First-principles data

Compound, Space group, Method, Formation energy per atom [eV per atom]
In4NP2As, P3m1, SG4, 0.04
Ti3TaZn2, P-3m1, WC, -0.10
LiNbRhAl, F-43m, HSE06, -0.70
Rb2C2O4, Pbam, r2SCAN, -1.66